Formula; Space group; Functional; Remark; Result
Zr4SeS3; I4mm; SOGGA; -; "conventional cell volume 283.5 Å³; number of atoms in the cell 16"
MgHfAgB3; P-3m1; r2SCAN; -; unit-cell volume (12 atoms) 143.9 Å³
AlSiSb; P3m1; PBEsol; -; "unit-cell volume 156.7 Å³; number of formula units Z 2"
HfTiPb2O6; Pmm2; LDA; -; "volume of the conventional unit cell (10 atoms) 129.6 Å³; volume per atom 12.96 Å³"
Fe2YbO4; R-3m; PBE+D3; D3 may have made this false; "cell volume V (hexagonal axes) 257.2 Å³; number of atoms in the cell 21; volume per atom 12.25 Å³"
AuKI2; P6_3/mmc; PBEsol; -; cell volume V (Z = 2) 434.4 Å³
HfY14CaON15; P4mm; r²SCAN+rVV10; -; "volume of the conventional unit cell (Z = 1) 457.6 Å³; volume per atom 14.30 Å³"
Cs2Ga2As2O; C2/m; MACE-MPA-0 (machine-learned potential); -; "volume of the unit cell 390.1 Å³; number of formula units Z 2"
Ag6Al; R-3; PBEsol; -; "unit-cell volume (hexagonal axes) 345.0 Å³; number of atoms in the cell 21; volume per atom 16.43 Å³"
olivine-type SnMg2Se4; -; r²SCAN+rVV10; -; cell volume V (Z = 4) 697.8 Å³
Sn2MgBr6; C2/m; rev-vdW-DF2; -; "unit cell volume 553.1 Å³; number of atoms in the cell 18"
Hf2ZrSiO8; P2; PET-OMat-S (machine-learned potential); -; "unit cell volume 153.6 Å³; number of formula units Z 1"
Zn3Cd2Se3Te2; R3m; Stillinger-Weber (force field); -; "unit cell volume (hexagonal axes) 804.0 Å³; number of formula units Z 3"
Hg2K; Imma; r2SCAN; -; unit-cell volume (Z = 4) 380.9 Å³
chalcopyrite InLiTe2; -; HSE06; -; conventional cell volume (16 atoms) 530.2 Å³
PdTa2; Fmmm; r2SCAN; -; conventional cell volume (Z = 4) 200.9 Å³